Calculated properties

- rhombohedral H4K2Mn3O12P4 (space group R-3m): Meep, on r2SCAN+U with the gap of HSE06 ER of the wire-grid polarizer (WGP) at 193 nm 0.5 dB, pass-axis transmittance of the wire grid at 193 nm 93 %
- double perovskite barium yttrium niobate, gap: HSE06, wavelength: 193, period: 100, width: 30, height: 150: Meep, on r2SCAN with the gap of HSE06 ER of the wire-grid polarizer (WGP) at 193 nm 42.3 dB, pass-axis transmittance of the wire grid at 193 nm 26 %
- trigonal CF2Y2 (space group P-3m1): Meep, on r2SCAN with the gap of HSE06 ER of the wire-grid polarizer (WGP) at 193 nm 26.9 dB, pass-axis transmittance of the wire grid at 193 nm 31 %
- rhombohedral LaN (lanthanum mononitride) (space group R3m): Meep, on r2SCAN with the gap of HSE06 ER of the wire-grid polarizer (WGP) at 193 nm 34.5 dB, pass-axis transmittance of the wire grid at 193 nm 25 %